When hole-type charge carriers in GaZr₂P₃O₁₂ in R3̄c is calculated with HSE06+SOC (remark: The holes are so heavy that they may hop rather than move in bands, which the calculation assumes), the Seebeck coefficient at 300 K and a carrier concentration of 1e+18 cm⁻³ is 732 uV/K, the Seebeck coefficient at 300 K and a carrier concentration of 1e+19 cm⁻³ is 534 uV/K, the Seebeck coefficient at 300 K and a carrier concentration of 1e+20 cm⁻³ is 335 uV/K and the Seebeck coefficient at 300 K and a carrier concentration of 1e+21 cm⁻³ is 135 uV/K.
When hole-type charge carriers in Ti₂CaO₅ in C2 is calculated with HSE06+SOC (remark: The holes are so heavy that they may hop rather than move in bands, which the calculation assumes), the Seebeck coefficient at 300 K and a carrier concentration of 1e+18 cm⁻³ is 704 uV/K, the Seebeck coefficient at 300 K and a carrier concentration of 1e+19 cm⁻³ is 506 uV/K, the Seebeck coefficient at 300 K and a carrier concentration of 1e+20 cm⁻³ is 307 uV/K and the Seebeck coefficient at 300 K and a carrier concentration of 1e+21 cm⁻³ is 104 uV/K.